Simulation summary

[r²SCAN] YSi3N5 [No. 19]: valence-band Fröhlich constant = 5.24, polaron binding energy for holes = 352 meV, mean energy of the longitudinal polar phonons = 63 meV
[r2SCAN+rVV10 and r2SCAN] ZrBa4Se6 [No. 167]: valence-band Fröhlich constant = 2.91, polaron binding energy for holes = 74 meV, h⁺ polaron eff. mass = 3.7 mₑ, mean energy of the longitudinal polar phonons = 24 meV